Computed values

| compound | symmetry | case | method | result |
|---|---|---|---|---|
| rhombohedral zinc hexafluorostannate (011̄2) deposited on cubic K₂Pt (110) | - | - | r²SCAN+rVV10 | work of separation 0.46 J/m²; shortest distance across 2.51 Å; interface dipole 2.21 eV |
| tetragonal Bi2 O1 Sc4 | I4/mmm, No. 139 | (100) slab, 8.6 Å slab | HISS | density of states within about 0.2 eV of the Fermi level 0.683 states/eV per atom |
| monoclinic F7 H1 Rb2 Ti1 | P2₁/m, No. 11 | - | r²SCAN | hole mass (along b) 12 m_e |
| Pt2ZnAl | P4/mmm | - | r²SCAN | unscreened plasma energy of free electrons 7.47 eV; least unscreened plasma energy over polarisations 6.18 eV; lowest plasmon 18.15 eV; plasmonic quality −ε1/ε2 at 633 nm 0.45; sunlight absorbed by an opaque piece 37 %; daylight through a 10 nm film 43 % |